NiMo$_{7}$ (P4/mmm) by GGA-PBEsol → unit cell volume (8 atoms) 118.4 Å³, volume per atom 14.79 Å³
C$_{5}$H$_{4}$F$_{2}$OS$_{2}$ (C2/c) by r²SCAN+D3(BJ)-ATM → volume of the unit cell (Z = 4) 724.1 Å³
ErCoSi2 (Cmcm) by rVV10+U → unit cell volume 258.0 Å³, number of formula units Z 4, volume per atom 16.13 Å³
Cd$_{2}$SnSe$_{3}$ (P$\bar{3}$m1) by GGA-PBEsol → volume of the conventional unit cell 142.0 Å³, number of atoms in the cell 6
BS (P6$_{3}$/mmc) by HSE06+D3 → conventional cell volume (Z = 4) 105.2 Å³, volume per atom 13.15 Å³
Ba$_{3}$B$_{2}$N$_{4}$ (Pnna) by r²SCAN → conventional cell volume 538.9 Å³, number of formula units Z 4
SiGe$_{3}$S$_{4}$Se$_{4}$ (P1) by HSE06+D3(BJ) → conventional cell volume 294.3 Å³, number of atoms in the cell 12
Ba2HfO4 (Pbam) by r²SCAN → volume of the conventional unit cell (14 atoms) 235.6 Å³
KZnSb (P4/nmm) by GGA-PBE → cell volume V (6 atoms) 178.6 Å³
CsCeBr$_{4}$ (Cmcm) by r²SCAN+U → volume of the conventional unit cell 1072 Å³, number of atoms in the cell 24
Cu$_{5}$Zn$_{8}$ (I$\bar{4}$3m) by r²SCAN → unit cell volume (52 atoms) 667.7 Å³
Zn$_{4}$Sn$_{3}$SiP$_{8}$ (C2) by PET-OMAD-S (machine-learned potential) → cell volume V 683.4 Å³, number of formula units Z 2